Simulation summary

| crystal | space group | case | functional | remark | result |
|---|---|---|---|---|---|
| tetragonal KNaO5SmTa | P4/nmm, tetragonal | at a temperature of 300 K | r²SCAN | - | cubic forces at classical thermal displacements percent of harmonic 16; four phonon percent of heat carrying phonons scattering 12; tunnelling percent of conductivity 13 |
| Fd-3m HfW2(110) on P3121 Te(10-10) | - | - | r2SCAN+rVV10 | this method failed a lab check: work of separation | work of separation 3.35 J/m² |
| tetragonal AgAs32BiCd15Ge15 | P-4, tetragonal | - | HSEsol | - | calculated band gap 0.29 eV |
| tetragonal AuCu2GeSe4 | I-42m, tetragonal | - | r²SCAN | - | elastic constant (C11) 87.0 GPa; elastic constant (C12) 64.1 GPa; elastic constant (C13) 61.2 GPa; elastic constant (C33) 83.5 GPa; elastic constant (C44) 26.0 GPa; elastic constant (C66) 34.4 GPa |
| trigonal CdI6RhTl | P312, trigonal | - | rMS-RPBEl | - | calculated band gap 1.52 eV |
| orthorhombic AuPd5Sc6 | Cmmm, orthorhombic | - | r²SCAN | - | absorption of a small sphere in water (400 to 700 nm) 31 μm²/μm³; absorption of a small sphere in water (700 to 1350 nm) 6.6 μm²/μm³ |
| bixbyite In2O3 | Ia-3 | N on O's site next to a vacancy of In | r²SCAN | - | transition level above valence band (+4/+2) 0.16 eV; transition level above valence band (+2/0) 1.54 eV |
| BaSrLaWO6 | P-1 | - | r2SCAN+U | - | rms displacement at 298 K (O, a) 0.110 Å; rms displacement at 298 K (O, b) 0.110 Å; rms displacement at 298 K (O, c) 0.112 Å |
| Na2TlUCl6 | R3 | - | r2SCAN+U shifted to the HSE06 gap | - | refractive index at 589 nm (across c) 1.80; refractive index at 589 nm (along c) 1.79 |
| amorphous Ta60La29Si6Hf5 oxide | - | - | r2SCAN+rVV10 | a learned potential made the glass | density 7.298 g/cm³; Young's modulus 93.035 GPa; mean coordination of the cations 6.241; mean bond length 2.171 Å; formation energy -3.295 eV/atom |
| orthorhombic MgO3V | Cmcm, orthorhombic | - | r2SCAN+U | - | energy above hull 0.0 meV/atom; density 2.95 g/cm³ |
| a-B18Fe69Ge6Nb7 | - | - | r²SCAN | a learned potential made the glass | density 7.530 g/cm³; mean coordination 12.025; mean bond length 2.513 Å; formation energy 0.012 eV/atom |
| tetragonal AlInAs2(100) [zincblende (110)] on a cubic CdSe(110) substrate | - | - | HSE06 | not checked against measurements | valence offset (film less substrate) 0.82 eV; conduction offset (film less substrate) 0.84 eV |
| monoclinic N4ScTi5 | C2/m, monoclinic | - | r²SCAN | - | nearest neighbours (Ti–N) 2.06 Å; nearest neighbours (Sc–N) 2.14 Å |
| Li6Br5Cl | C2/m | - | r²SCAN | - | energy of formation -1.79 eV per atom |
| rhombohedral MgTiF6 (magnesium hexafluorotitanate) | R-3, rhombohedral | - | r²SCAN | - | bulk over shear modulus 0.54; longitudinal sound speed 4.48 km/s; transverse sound speed 3.28 km/s; mean sound speed 3.54 km/s; Debye temperature 445 K; minimum lattice thermal conductivity 1.1 W/(m K) |